With mBEEF, we obtain for orthorhombic PtRh2Al4 (Cmmm, No. 65) a unit cell volume (Z = 2) of 204.8 Å³. With GGA-PBEsol, we obtain for rhombohedral Hg4SnS4Te (R3m, No. 160) a unit-cell volume (hexagonal axes) of 664.3 Å³, a number of atoms in the cell of 30 and a volume per atom of 22.14 Å³. Calculations on trigonal Sb8O11 (P3m1, No. 156) with r2SCAN+rVV10 yield a volume of the unit cell of 1032 Å³, a number of formula units Z of 3 and a volume per atom of 18.10 Å³. Calculations on cubic Cs2NaVCl6 (Fm-3m, No. 225) with r2SCAN+U+rVV10 yield a volume of the unit cell of 1080 Å³ and a number of atoms in the cell of 40. With r²SCAN, we obtain for monoclinic InGa4P3NSb (Cm, No. 8) a unit cell volume (20 atoms) of 412.6 Å³ and a volume per atom of 20.63 Å³. With GGA-PBE, we obtain for Ga3P2As (P-4m2) a cell volume V (12 atoms) of 266.5 Å³. Calculations on L10 FePt with r²SCAN yield a unit cell volume of 27.82 Å³, a number of atoms in the cell of 2 and a volume per atom of 13.91 Å³. Calculations on tetragonal NaSr2NSe (P4/mmm, No. 123) with r²SCAN yield a unit cell volume of 120.5 Å³ and a number of formula units Z of 1. Calculations on monoclinic WMo2S6 (Cm, No. 8) with rVV10 yield a unit cell volume of 333.1 Å³ and a number of formula units Z of 2. Calculations on monoclinic MoReS4 (C2/m, No. 12) with r2SCAN+D3(BJ) yield a cell volume V (Z = 4) of 425.1 Å³. Calculations on tetragonal ReTe2Cl4 (I-4, No. 82) with r2SCAN+rVV10 yield a cell volume of 1589 Å³, a number of formula units Z of 8 and a volume per atom of 28.38 Å³. Calculations on rhombohedral ScInSb2Se6 (R3m, No. 160) with rVV10 yield a cell volume (hexagonal axes, Z = 3) of 810.5 Å³. With rSCAN, we obtain for MgGaPd2 (Fm-3m) a cell volume V of 238.0 Å³, a number of formula units Z of 4 and a volume per atom of 14.88 Å³. With GGA-PBEsol, we obtain for MgS (F-43m) a unit-cell volume (8 atoms) of 180.2 Å³. With GGA-PBEsol, we obtain for monoclinic ZnCuIr4Sn4 (C2/m, No. 12) a unit cell volume (20 atoms) of 354.1 Å³. Calculations on tetragonal LiLuF4 (I41/a, No. 88) with PBEsol, at 300 K with vibrations, on the crystal relaxed again in that yield a unit cell volume (Z = 4) of 279.8 Å³. Calculations on rock-salt ZnTe with PET-OMat-S (machine-learned potential) yield a unit cell volume of 193.5 Å³, a number of formula units Z of 4 and a volume per atom of 24.18 Å³. With GGA-PBEsol, we obtain for rhombohedral La2ScAlO6 (R-3, No. 148) a volume of the conventional unit cell (hexagonal axes, Z = 3) of 357.1 Å³ and a volume per atom of 11.90 Å³. Calculations on triclinic MgHg2Cd8RhS12 (P1, No. 1) with r2SCAN+rVV10 yield a unit cell volume (Z = 1) of 587.8 Å³. With r²SCAN, we obtain for orthorhombic HBO2 (Pmn21, No. 31) a unit cell volume of 51.12 Å³, a number of formula units Z of 2 and a volume per atom of 6.390 Å³. Calculations on NdMn6Ge6 (P6/mmm) with r²SCAN yield a volume of the conventional unit cell of 194.1 Å³, a number of formula units Z of 1 and a volume per atom of 14.93 Å³. Calculations on trigonal MnFe2Co4Ni2 (P3m1, No. 156) with PET-OMat-S (machine-learned potential) yield a conventional cell volume (9 atoms) of 98.93 Å³ and a volume per atom of 10.99 Å³. Calculations on Tl2AuSbBr6 (P1) with r2SCAN+rVV10 yield a volume of the unit cell of 328.7 Å³ and a number of atoms in the cell of 10. Calculations on monoclinic Ga5As3Te3 (Pc, No. 7) with r²SCAN yield a unit cell volume of 582.1 Å³ and a number of atoms in the cell of 22.